Within r2SCAN, cubic Cs$_{4}$Ag$_{3}$CuF$_{12}$ in Im$\bar{3}$m is found to have an E_above_hull of 0.0 meV/atom, a cohesion energy of 3.46 eV atom⁻¹, a N(E$_{F}$) of 0.13 per eV per atom, a Sommerfeld constant without mass enhancement of 6.0 mJ/(mol K²) and a crystallographic density D$_{x}$ of 5.64 g cm⁻³. orthorhombic V$_{2}$NiPt$_{3}$Si$_{6}$ in Fmm2 was studied in PBEsol+DMFT, where its Sommerfeld coefficient γ equals 35.41 mJ/(mol K²). Within r2SCAN+rVV10, rhombohedral Pt$_{2}$S$_{3}$ in R$\bar{3}$m is found to have an E_above_hull of 77 meV/atom, a cohesion energy of 4.69 eV atom⁻¹, a N(E$_{F}$) of 0.21 per eV per atom, a Sommerfeld constant without mass enhancement of 2.45 mJ/(mol K²), a crystallographic density D$_{x}$ of 8.97 g cm⁻³ and a formation enthalpy with spin-orbit coupling of -0.396 eV atom⁻¹. Zn2SiTe4 in I-42m was studied in r2SCAN+rVV10, where its lattice vibrational entropy at 50 K equals 47.6 J/(mol K), its lattice vibrational entropy at 100 K equals 115.5 J/(mol K), its lattice vibrational entropy at 200 K equals 212.8 J/(mol K), its lattice vibrational entropy at 298 K equals 277.2 J/(mol K), its lattice vibrational entropy at 600 K equals 395.5 J/(mol K) and its lattice vibrational entropy at 1000 K equals 483.7 J/(mol K). monoclinic La$_{4}$N$_{2}$Se$_{2}$S in C2/m was studied in r2SCAN, where its C$_{V}$,m at 50 K equals 74.7 J/(mol K), its C$_{V}$,m at 100 K equals 137.7 J/(mol K), its C$_{V}$,m at 200 K equals 185.4 J/(mol K), its C$_{V}$,m at 298 K equals 203.4 J/(mol K), its C$_{V}$,m at 600 K equals 218.7 J/(mol K) and its C$_{V}$,m at 1000 K equals 222.3 J/(mol K). cubic Pd$_{2}$Si in Fm$\bar{3}$m was studied in PBEsol+DMFT, where its Sommerfeld coefficient γ equals 3.945 mJ/(mol K²). In experiments on Pd2Si (P-62m), the Sommerfeld coefficient is 1.659 mJ/(mol K²) (low-temperature specific heat). Within r2SCAN, trigonal MoMn$_{3}$Ga$_{2}$C$_{2}$ in P3m1 is found to have an E_above_hull of 34 meV/atom, a cohesion energy of 4.68 eV atom⁻¹, a N(E$_{F}$) of 0.46 per eV per atom, a Sommerfeld constant without mass enhancement of 8.56 mJ/(mol K²) and a crystallographic density D$_{x}$ of 7.45 g cm⁻³. Within r2SCAN, harmonic, hexagonal Y$_{2}$CTe in P6$_{3}$/mmc is found to have a r2SCAN first phonon gap ω$_{top}$/ω$_{bottom}$ (no gap = 1) of 1.05, a DFT-r2SCAN zero point energy of 35.4 meV/atom and a lattice vibrational entropy (r2SCAN, T = 298 K) of 127.2 J/(mol K). Within r2SCAN, tetragonal Cr$_{2}$Co$_{3}$Zn in P4/mmm is found to have an E_above_hull of 165 meV/atom, a cohesion energy of 3.63 eV atom⁻¹, a N(E$_{F}$) of 0.59 per eV per atom, a Sommerfeld constant without mass enhancement of 8.40 mJ/(mol K²) and a crystallographic density D$_{x}$ of 8.40 g cm⁻³. tetragonal CaAgAu$_{2}$Ga in I$\bar{4}$m2 was studied in r2SCAN, where its E_above_hull equals 79 meV/atom, its cohesion energy equals 3.39 eV atom⁻¹, its N(E$_{F}$) equals 0.34 per eV per atom, its Sommerfeld constant without mass enhancement equals 4.05 mJ/(mol K²), its crystallographic density D$_{x}$ equals 9.72 g cm⁻³ and its formation enthalpy with spin-orbit coupling equals -0.474 eV atom⁻¹. tetragonal Y$_{2}$Au$_{3}$Zn$_{4}$Ga in P$\bar{4}$m2 was studied in r2SCAN, where its E_above_hull equals 53 meV/atom, its cohesion energy equals 3.28 eV atom⁻¹, its N(E$_{F}$) equals 0.44 per eV per atom, its Sommerfeld constant without mass enhancement equals 10.3 mJ/(mol K²), its crystallographic density D$_{x}$ equals 9.65 g cm⁻³ and its formation enthalpy with spin-orbit coupling equals -0.575 eV atom⁻¹. Within r2SCAN+rVV10, melt-quenched amorphous MgO–Al$_{2}$O$_{3}$–HfO$_{2}$ (47.9 mol% MgO, 22.7 mol% Al$_{2}$O$_{3}$, 29.4 mol% HfO$_{2}$) (remark: a learned potential made the glass) is found to have a vibrational entropy at 300 K of 1.95 k_B per atom and a zero-point energy of 78.3 meV/atom. Within r2SCAN, Th3Au3Pb4 in I-43d is found to have an E_above_hull of 0.0 meV/atom, a cohesion energy of 4.54 eV atom⁻¹, a N(E$_{F}$) of 0.79 per eV per atom, a Sommerfeld constant without mass enhancement of 18.6 mJ/(mol K²), a crystallographic density D$_{x}$ of 13.23 g cm⁻³ and a formation enthalpy with spin-orbit coupling of -0.635 eV atom⁻¹. The (11-20) surface of Zr3NbC2N2 in P-6m2 (7.9 Å film) was studied in PBEsol+DMFT, where its Sommerfeld coefficient γ equals 6.992 mJ/(mol K²). orthorhombic Y$_{2}$ZnGeO$_{6}$ in Pca2$_{1}$ was studied in PET-MAD, harmonic, at constant volume, on a structure that the potential relaxed and DFT didn't, where its MLIP harmonic C$_{V}$(298 K) equals 194 J/(mol K). tetragonal Ti$_{3}$VMn$_{2}$C in P4/mmm was studied in PBEsol+DMFT at 600 K with a fixed double counting, where its magnetic-ion share of the DMFT DOS at the gap edge where that share is smaller (0 if gapless or if a wide band sets the gap) equals 0.00 % and its electronic heat capacity coefficient by DMFT equals 25.9 mJ/(mol K²). triclinic GaTi$_{5}$Se$_{8}$ in P1 was studied in r2SCAN, where its E_above_hull equals 53 meV/atom, its cohesion energy equals 4.53 eV atom⁻¹, its N(E$_{F}$) equals 0.34 per eV per atom, its Sommerfeld constant without mass enhancement equals 11.3 mJ/(mol K²) and its crystallographic density D$_{x}$ equals 5.15 g cm⁻³. orthorhombic Li$_{2}$GeO$_{3}$ in Cmc2$_{1}$ was studied in r2SCAN, where its C$_{V}$,m at 50 K equals 9.6 J/(mol K), its C$_{V}$,m at 100 K equals 33.6 J/(mol K), its C$_{V}$,m at 200 K equals 78.6 J/(mol K), its C$_{V}$,m at 298 K equals 105.6 J/(mol K), its C$_{V}$,m at 600 K equals 135.6 J/(mol K) and its C$_{V}$,m at 1000 K equals 144.0 J/(mol K). orthorhombic Y$_{2}$CrSbO$_{7}$ in Imma was studied in r2SCAN+U, where its C$_{V}$,m at 50 K equals 24 J/(mol K), its C$_{V}$,m at 100 K equals 77 J/(mol K), its C$_{V}$,m at 200 K equals 162 J/(mol K), its C$_{V}$,m at 298 K equals 207 J/(mol K), its C$_{V}$,m at 600 K equals 253 J/(mol K) and its C$_{V}$,m at 1000 K equals 266 J/(mol K). Within r2SCAN, BeCdSn2As4 in I-4 is found to have a lowest ω$_{opt}$(Γ) (< 0 if imaginary) of 63.29 cm-1, an orientation-averaged linear thermal expansion coefficient α$_{L}$(300 K) of 5.894 ppm/K, a macroscopic Grüneisen parameter at 300 K of 0.718, a molar heat capacity at constant pressure and 300 K of 184.08 J/(mol K) and an entropy at 298.15 K of 272.08 J/(mol K). tetragonal Pt$_{12}$In$_{3}$Sn in P4/mmm was studied in r2SCAN, where its E_above_hull equals 2 meV/atom, its cohesion energy equals 5.34 eV atom⁻¹, its N(E$_{F}$) equals 0.69 per eV per atom, its Sommerfeld constant without mass enhancement equals 26.2 mJ/(mol K²), its crystallographic density D$_{x}$ equals 17.97 g cm⁻³ and its formation enthalpy with spin-orbit coupling equals -0.397 eV atom⁻¹. Within r2SCAN, hexagonal Hf$_{3}$Zr$_{2}$Pt$_{3}$ in P6$_{3}$/mcm is found to have an E_above_hull of 23 meV/atom, a cohesion energy of 6.85 eV atom⁻¹, a N(E$_{F}$) of 0.66 per eV per atom, a Sommerfeld constant without mass enhancement of 12.48 mJ/(mol K²), a crystallographic density D$_{x}$ of 13.9 g cm⁻³ and a formation enthalpy with spin-orbit coupling of -0.927 eV atom⁻¹. orthorhombic Ho$_{2}$S$_{3}$ in Pnma was studied in r2SCAN, where its C$_{V}$,m at 50 K equals 31.5 J/(mol K), its C$_{V}$,m at 100 K equals 71.0 J/(mol K), its C$_{V}$,m at 200 K equals 105.0 J/(mol K), its C$_{V}$,m at 298 K equals 115.0 J/(mol K), its C$_{V}$,m at 600 K equals 122.0 J/(mol K) and its C$_{V}$,m at 1000 K equals 124.0 J/(mol K). Within r2SCAN, YPt4Ga2Al in R-3m is found to have an E_above_hull of 52 meV/atom, a cohesion energy of 5.51 eV atom⁻¹, a N(E$_{F}$) of 0.22 per eV per atom, a Sommerfeld constant without mass enhancement of 4.08 mJ/(mol K²), a crystallographic density D$_{x}$ of 12.74 g cm⁻³ and a formation enthalpy with spin-orbit coupling of -0.966 eV atom⁻¹. trigonal Co$_{3}$AlGa$_{2}$ in P$\bar{3}$m1 was studied in PBEsol+DMFT, where its Sommerfeld coefficient γ equals 9.228 mJ/(mol K²). Within r2SCAN, tetragonal AgZn$_{2}$GaO$_{4}$ in I$\bar{4}$2m is found to have a lattice vibrational entropy at 50 K of 24.8 J/(mol K), a lattice vibrational entropy at 100 K of 66.4 J/(mol K), a lattice vibrational entropy at 200 K of 140.0 J/(mol K), a lattice vibrational entropy at 298 K of 199.2 J/(mol K), a lattice vibrational entropy at 600 K of 322.4 J/(mol K) and a lattice vibrational entropy at 1000 K of 420.0 J/(mol K). Within PBEsol+DMFT, the (10$\bar{1}$0) facet of hexagonal TaFeB in P$\bar{6}$2m (t$_{film}$ = 15.3 Å) is found to have a Sommerfeld coefficient γ of 6.027 mJ/(mol K²). orthorhombic V$_{2}$InSn$_{2}$ in Cmce was studied in r2SCAN, where its E_above_hull equals 66 meV/atom, its cohesion energy equals 3.70 eV atom⁻¹, its N(E$_{F}$) equals 0.41 per eV per atom, its Sommerfeld constant without mass enhancement equals 4.85 mJ/(mol K²), its crystallographic density D$_{x}$ equals 7.58 g cm⁻³ and its formation enthalpy with spin-orbit coupling equals -0.045 eV atom⁻¹. Hf5Ge3B in P63/mcm was studied in r2SCAN, where its E_above_hull equals 10 meV/atom, its cohesion energy equals 6.32 eV atom⁻¹, its N(E$_{F}$) equals 0.53 per eV per atom, its Sommerfeld constant without mass enhancement equals 11.16 mJ/(mol K²), its crystallographic density D$_{x}$ equals 12 g cm⁻³ and its formation enthalpy with spin-orbit coupling equals -0.802 eV atom⁻¹. Within r2SCAN, tetragonal Co$_{3}$B in I$\bar{4}$ is found to have an E_above_hull of 38 meV/atom, a cohesion energy of 5.20 eV atom⁻¹, a N(E$_{F}$) of 0.72 per eV per atom, a Sommerfeld constant without mass enhancement of 6.76 mJ/(mol K²) and a crystallographic density D$_{x}$ of 8.49 g cm⁻³. In the lab, Co3B (Pnma) shows a Sommerfeld coefficient of 21.148 mJ/(mol K²). In the lab, Co3B (orthorhombic, Pnma) shows a density of 8.13 g/cm³ (theoretical density). orthorhombic BiGaO$_{3}$ in Pmc2$_{1}$ was studied in a learned potential, harmonic, at constant volume, without any electrons' part, on a structure that the potential relaxed and DFT didn't, where its MLIP harmonic C$_{V}$(298 K) equals 98.5 J/(mol K). monoclinic Ca$_{2}$Ni$_{2}$Zn$_{3}$ in C2/m was studied in r2SCAN, where its E_above_hull equals 0.0 meV/atom, its cohesion energy equals 2.83 eV atom⁻¹, its N(E$_{F}$) equals 0.51 per eV per atom, its Sommerfeld constant without mass enhancement equals 8.40 mJ/(mol K²) and its crystallographic density D$_{x}$ equals 5.19 g cm⁻³.